Calculated properties

According to DFT (r2SCAN), Sr2CuRh3O8 (Cm) has a net magnetic moment per f.u. of 0.00 Bohr magnetons.

According to r2SCAN+rVV10, rhombohedral Cl2 F5 Pb2 Tl1 (R3m, #160) has a net magnetic moment per f.u. of 0.00 Bohr magnetons.

According to HSE12s, Mn3CuN (P-4m2) has a net magnetic moment per f.u. of 0.00 Bohr magnetons.

According to BLYP, CdCoOS (P4/nmm) (remark: another spin order may be lower) has a net magnetic moment per f.u. of 2.45 Bohr magnetons.

According to optB88-vdW, trigonal Ag1 Co1 (P3m1, #156) (remark: another spin order may be lower) has a net magnetic moment per f.u. of 1.64 Bohr magnetons.

According to DFT (r2SCAN), rhombohedral As2 Li1 Sn2 (R-3m, #166) has a net magnetic moment per f.u. of 0.00 Bohr magnetons.

At the DFT (r2SCAN) level, Sc3CuGa2 (P-3m1) shows a net magnetic moment per f.u. of 0.00 Bohr magnetons.

According to DFT (r2SCAN), trigonal Ba1 Ge1 H1 In1 (P3m1, #156) has a net magnetic moment per f.u. of 0.00 Bohr magnetons.

According to r2SCAN+rVV10, triclinic O1 Rh1 Se1 (P-1, #2) (remark: the magnetic order is undecided) has a net magnetic moment per f.u. of 0.08 Bohr magnetons.

According to HSEsol, orthorhombic Al1 Cs2 H3 (Cmcm, #63) has a net magnetic moment per f.u. of 0.00 Bohr magnetons.

At the DFT (PBEsol) level, NaFeClBr3 (P1) shows a net magnetic moment per f.u. of 0.00 Bohr magnetons.

According to r2SCAN+rVV10, Pb3YBiSe3 (Pm-3m) has a net magnetic moment per f.u. of 0.00 Bohr magnetons.

At the DFT (r2SCAN) level, tetragonal Ge1 O4 V1 (I41/amd, #141) (remark: the magnetic order is undecided) shows a net magnetic moment per f.u. of 1.00 Bohr magnetons.

According to r2SCAN+rVV10, tetragonal Ca1 I1 Li1 Te1 (P4/mmm, #123) has a net magnetic moment per f.u. of 0.00 Bohr magnetons.

At the DFT (r2SCAN) level, β-NiS shows a net magnetic moment per f.u. of 0.00 Bohr magnetons.

According to HSEsol, cubic F6 Mn1 Rb2 (Fm-3m, #225) has a net magnetic moment per f.u. of 3.00 Bohr magnetons.